tetragonal Pd<sub>7</sub>GeAs<sub>2</sub> in #139 by r²SCAN => abs(C<sub>Q</sub>) for As 25.5 MHz, max. NQR freq. (As) 12.7 MHz
HfZr2NbZn8 in R3m by r²SCAN => abs(C<sub>Q</sub>) for Nb 33.4 MHz, max. NQR freq. (Nb) 5.56 MHz
orthorhombic RbCuHfTe<sub>2</sub>Se in #63 by r2SCAN+rVV10 => abs(C<sub>Q</sub>) for Cu 10.4 MHz, max. NQR freq. (Cu) 5.44 MHz, V<sub>zz</sub>(Hf) -7.04 ×10²¹ V/m², hafnium electric field gradient (EFG) asymmetry parameter 0.45, abs(C<sub>Q</sub>) for Hf 574 MHz, max. NQR freq. (Hf) 120 MHz
monoclinic ZnGe<sub>2</sub>Cl<sub>6</sub> in #15 by r2SCAN+rVV10 => abs(C<sub>Q</sub>) for Ge 48.2 MHz, max. NQR freq. (Ge) 7.99 MHz
trigonal Rb<sub>2</sub>CuVBr<sub>6</sub> in #164 by r2SCAN+U+rVV10 => abs(C<sub>Q</sub>) for Cu 30.1 MHz, max. NQR freq. (Cu) 15.0 MHz, V<sub>zz</sub>(V) 6.32 ×10²¹ V/m², vanadium electric field gradient (EFG) asymmetry parameter 0.00, abs(C<sub>Q</sub>) for V 7.95 MHz, max. NQR freq. (V) 1.70 MHz
hexagonal Na<sub>3</sub>SmMn<sub>3</sub>O<sub>3</sub>(AsO<sub>4</sub>)<sub>3</sub> in #176 by r2SCAN+U => abs(C<sub>Q</sub>) for Mn 17.2 MHz, max. NQR freq. (Mn) 4.55 MHz, V<sub>zz</sub>(As) -7.33 ×10²¹ V/m², arsenic electric field gradient (EFG) asymmetry parameter 0.05, abs(C<sub>Q</sub>) for As 55.1 MHz, max. NQR freq. (As) 27.6 MHz
tetragonal Ba<sub>2</sub>Ag<sub>3</sub>Ga<sub>4</sub>Al in #115 by r²SCAN => abs(C<sub>Q</sub>) for Al 3.59 MHz, max. NQR freq. (Al) 1.08 MHz
orthorhombic VCrPt<sub>2</sub> in #65 by r²SCAN => abs(C<sub>Q</sub>) for Cr 2.57 MHz, max. NQR freq. (Cr) 1.36 MHz
rhombohedral ordered Ba<sub>0.25</sub>Sr<sub>0.5</sub>Ca<sub>0.25</sub>In in #166 by r²SCAN => abs(C<sub>Q</sub>) for Sr 6.05 MHz, max. NQR freq. (Sr) 1.01 MHz, V<sub>zz</sub>(Ca) -0.42 ×10²¹ V/m², calcium electric field gradient (EFG) asymmetry parameter 0.00, abs(C<sub>Q</sub>) for Ca 0.417 MHz, max. NQR freq. (Ca) 0.089 MHz
Na2Be2Si3O9 in Pnma by r²SCAN => abs(C<sub>Q</sub>) for Be 0.425 MHz, max. NQR freq. (Be) 0.233 MHz
Ca4N2S in Cmcm by r²SCAN => abs(C<sub>Q</sub>) for S 4.97 MHz, max. NQR freq. (S) 2.64 MHz
monoclinic SrGa<sub>2</sub>GeO<sub>6</sub> in #15 by r²SCAN => abs(C<sub>Q</sub>) for Ga 36.3 MHz, max. NQR freq. (Ga) 20.0 MHz, V<sub>zz</sub>(Ge) 3.44 ×10²¹ V/m², germanium electric field gradient (EFG) asymmetry parameter 0.68, abs(C<sub>Q</sub>) for Ge 16.3 MHz, max. NQR freq. (Ge) 2.62 MHz